Calculated properties

- L12-ordered Fe₃Pt: revPBE+D3 formation energy 0.0 eV atom⁻¹